Q: What does SevenNet-l3i5 (machine-learned potential) give for Zr2W3Hf3C4 (P3m1, No. 156)?
A: The unit cell volume (Z = 1) is 185.4 Å³.

Task: estimate the DFT (r2SCAN) result for SnBeF4 (Pmn2_1, No. 31).
Answer: unit cell volume 174.6 Å³, number of atoms in the cell 12 and volume per atom 14.55 Å³

Q: What does DFT (r2SCAN) give for NbLaCa2O6 (I4/m, No. 87)?
A: The unit cell volume (20 atoms) is 289.8 Å³.

Q: What does DFT (r2SCAN) give for Al3ZnZr2 (Cmmm, No. 65)?
A: The unit cell volume (Z = 2) is 213.6 Å³.